{"compound": "orthorhombic BaEu2ZnO5", "space_group": "Pnma", "method": "PBEsol+U", "remark": "of the electrons alone, at long wavelengths, on the crystal relaxed again in that, with a U of 8.8 eV on Eu", "refractive index": 2.19, "linear birefringence": 0.0349}